First-principles data

| crystal | symmetry | functional | volume per atom [A^3/atom] |
|---|---|---|---|
| FeScSe3 | P-6m2 | r²SCAN+rVV10 | 23.0 |
| Fe2Al3Ga | C2 | GGA-PBEsol | 12.5 |